Calculations on orthorhombic PtSi [Pnma, No. 62] with r2SCAN yield a unit cell volume (Z = 4) of 120.6 Å³.
Calculations on Ta2MoWO11 [R3m, No. 160] with LDA yield a unit cell volume (hexagonal axes, Z = 3) of 664.5 Å³.
With PET-MAD-S 1.6 (machine-learned potential), we obtain for Y4BiTe3 [Fmmm, No. 69] a unit cell volume (32 atoms) of 952.5 Å³.
With PBEsol, we obtain for CaPbCdO2I2 [Cm] a unit cell volume of 335.6 Å³ and a number of atoms in the cell of 14.